DFT results

When Ba2LaBiO6 (R-3) is calculated with GGA-PBEsol, the volume of the conventional unit cell (hexagonal axes, Z = 3) is 502.6 Å³ and the volume per atom is 16.75 Å³. We ran GGA-PBEsol on monoclinic Cd1 O6 Ta2 (C2/m) and found that its volume of the conventional unit cell is 240.0 Å³, its number of atoms in the cell is 18 and its volume per atom is 13.34 Å³. We ran r²SCAN on monoclinic Hg1 Lu2 O4 (C2/m) and found that its volume of the conventional unit cell (28 atoms) is 393.1 Å³. When monoclinic Mo1 Ta2 W3 (P2/m) is calculated with GGA-PBEsol, the volume of the conventional unit cell is 96.91 Å³ and the number of formula units Z is 1. When tetragonal As4 Be1 Cd1 Sn2 (I-4) is calculated with r2SCAN+rVV10, the volume of the conventional unit cell is 397.0 Å³ and the number of formula units Z is 2. When monoclinic Pb2 S4 Sn1 Zn1 (Pm) is calculated with r²SCAN, the volume of the conventional unit cell (Z = 1) is 225.2 Å³. We ran r²SCAN on tetragonal Ge1 In2 Te1 (I-42d) and found that its volume of the conventional unit cell is 524.0 Å³ and its number of formula units Z is 4. When tetragonal Co1 O1 Te1 (P4/nmm) is calculated with GGA-PBEsol (remark: doubtful: the run may have ended in a false, metastable or unconverged electronic or spin state), the volume of the conventional unit cell (6 atoms) is 102.0 Å³ and the volume per atom is 17.00 Å³. We ran HSE on InAl3P2Sb2 (R3m) and found that its volume of the conventional unit cell (hexagonal axes) is 624.4 Å³, its number of atoms in the cell is 24 and its volume per atom is 26.02 Å³. When monoclinic Ga1 In1 Mo2 O6 (Pm) is calculated with HSE, the volume of the conventional unit cell is 131.7 Å³, the number of atoms in the cell is 10 and the volume per atom is 13.17 Å³. When wurtzite InN (P63mc) is calculated with DFT-LDA, the volume of the conventional unit cell is 60.43 Å³ and the number of atoms in the cell is 4. When stannite CuZn2InS4 (I-42m) is calculated with PBEsol+D3(BJ), the volume of the conventional unit cell is 312.8 Å³, the number of formula units Z is 2 and the volume per atom is 19.55 Å³.